Computed values

crystal	space group	method	remark	energy difference ΔE vs. the rutile-type polymorph [meV atom⁻¹]
β-cristobalite O2Si	I-42d, #122	SCAN	doubtful: it includes the strain energy of another functional's geometry	-108.3